With r²SCAN, we obtain for β-copper(I) tetraiodomercurate(II) in I-42m, #121 a magnetic moment of 0.00 μB/atom.
Calculations on CuAuI4 in P2/c with GGA-PBE yield a magnetic moment of 0.00 μB/atom.
Calculations on ScBeB4 in Cmmm with r²SCAN yield a magnetic moment of 0.00 μB/atom.
Calculations on orthorhombic SrAg2GeSe4 in I222, #23 with GGA-PBE yield a magnetic moment of 0.00 μB/atom.
Calculations on monoclinic LiB2F7 in C2, #5 with GGA-PBE yield a magnetic moment of 0.00 μB/atom.
Calculations on Ba2Sb in I422 with r²SCAN yield a magnetic moment of 0.27 μB/atom.
With GGA-PBEsol, we obtain for tetragonal barium nickel phosphide (BaNi2P2) in I4/mmm, #139 a magnetic moment of 0.00 μB/atom.
With r²SCAN+rVV10, we obtain for tetragonal lithium vanadium fluoride (LiVF4) in I41md, #109 a magnetic moment of 0.33 μB/atom.